Computed values

According to DFT-r2SCAN, a neutral Si vacancy in CaPtSi (P213) (Si-rich) has an unrelaxed E<sub>form</sub> of 3.17 eV and a change in total magnetic moment of 0.0 μB.
At the r2SCAN+U level, CrCaF<sub>6</sub> (Fm-3m) shows a calculated bandgap energy of 1.06 eV.
At the DFT-r2SCAN level, Li5PuO5 (C2/m) shows an E<sub>hull</sub> of 17 meV atom⁻¹, a cohesive energy E<sub>c</sub> of 4.71 eV atom⁻¹, a crystallographic density D<sub>x</sub> of 4.97 g/cm3 and a heat of formation with spin-orbit effects included of -2.438 eV atom⁻¹.
According to DFT-r2SCAN, AgRhO3 (R-3) has an unscreened plasma frequency of 1.28 eV, a root mean square (RMS) electron velocity on the Fermi surface of 1.16 ×10⁵ m/s, a ρ<sub>0λ</sub> product of 38.3 ×10⁻¹⁶ Ω m², a lowest plasma frequency ω<sub>p</sub> of 0.97 eV, a maximum Drude plasma frequency of 1.41 eV and a ρλ product along the best axis of 32.7 ×10⁻¹⁶ Ω m².